Sc2HfPd3Ge3 (Amm2) | DFT-r2SCAN | elastic constant (C44) 56.7 GPa | elastic constant (C55) 66.1 GPa | elastic constant (C66) 82.9 GPa
Gd4Zr3O12 (P-1) | DFT-r2SCAN | elastic constant (C11) 267 GPa | elastic constant (C12) 131 GPa | elastic constant (C13) 124 GPa | elastic constant (C22) 283 GPa | elastic constant (C23) 109 GPa | elastic constant (C33) 229 GPa
Ca₄In₃Si (Pmm2) | DFT-r2SCAN | elastic constant (C44) 15.4 GPa | elastic constant (C55) 33.9 GPa | elastic constant (C66) 38.0 GPa
La2NiBi4 (P-4m2) | r²SCAN+rVV10 | elastic constant (C11) 110 GPa | elastic constant (C12) 62.9 GPa | elastic constant (C13) 34.8 GPa | elastic constant (C33) 89.5 GPa | elastic constant (C44) 26.5 GPa | elastic constant (C66) 52.1 GPa
platinum pyrophosphate (P2₁/c) | DFT-r2SCAN | elastic constant (C11) 116 GPa | elastic constant (C12) 58.4 GPa | elastic constant (C13) 72.3 GPa | elastic constant (C22) 127 GPa | elastic constant (C23) 87.3 GPa | elastic constant (C33) 166 GPa
Mn₃O₆Sn (Pc) | r²SCAN+U | elastic constant (C11) 278 GPa | elastic constant (C12) 120 GPa | elastic constant (C13) 95.4 GPa | elastic constant (C22) 358 GPa | elastic constant (C23) 104 GPa | elastic constant (C33) 163 GPa
CoGaMnTi (F4̄3m) | DFT-r2SCAN | elastic constant (C11) 154 GPa | elastic constant (C12) 119 GPa | elastic constant (C44) 98.7 GPa
C9H14ClNO4 (P-1) | r²SCAN+rVV10 | elastic constant (C24) -3.0 GPa | elastic constant (C25) 1.0 GPa | elastic constant (C26) 2.3 GPa | elastic constant (C34) 2.8 GPa | elastic constant (C35) 3.1 GPa | elastic constant (C36) 0.2 GPa
Al₃AsTe₃ (Cm) | r²SCAN+rVV10 and r²SCAN | elastic constant (C44) 30.8 GPa | elastic constant (C55) 26.3 GPa | elastic constant (C66) 17.4 GPa | elastic constant (C15) -2.0 GPa | elastic constant (C25) 5.7 GPa | elastic constant (C35) -10.7 GPa
Y11Nb3O24 (P1) | DFT-r2SCAN | elastic constant (C45) 10.8 GPa | elastic constant (C46) 5.5 GPa | elastic constant (C56) 5.3 GPa
C10H8Br2CdN2 (C2/c) | r²SCAN+rVV10 | elastic constant (C44) 0.5 GPa | elastic constant (C55) 11.8 GPa | elastic constant (C66) 1.4 GPa | elastic constant (C15) 5.4 GPa | elastic constant (C25) -0.3 GPa | elastic constant (C35) 2.8 GPa
PdSr₄Zn₃ (Pmm2) | DFT-r2SCAN | elastic constant (C44) 17.3 GPa | elastic constant (C55) 17.2 GPa | elastic constant (C66) 16.5 GPa
Ag₂AlZn₂ (C2/c) | DFT-r2SCAN | elastic constant (C46) -6.5 GPa
Mo₆NbV (Amm2) | DFT-r2SCAN | elastic constant (C11) 391 GPa | elastic constant (C12) 148 GPa | elastic constant (C13) 216 GPa | elastic constant (C22) 458 GPa | elastic constant (C23) 149 GPa | elastic constant (C33) 391 GPa
I₆InRb₂Y (R3) | r²SCAN+rVV10 | elastic constant (C11) 23.8 GPa | elastic constant (C12) 14.8 GPa | elastic constant (C13) 12.0 GPa | elastic constant (C33) 8.3 GPa | elastic constant (C44) 3.4 GPa | elastic constant (C14) -1.9 GPa
Au₇MnPd₄ (P1̄) | DFT-r2SCAN | elastic constant (C11) 217 GPa | elastic constant (C12) 133 GPa | elastic constant (C13) 123 GPa | elastic constant (C22) 216 GPa | elastic constant (C23) 128 GPa | elastic constant (C33) 236 GPa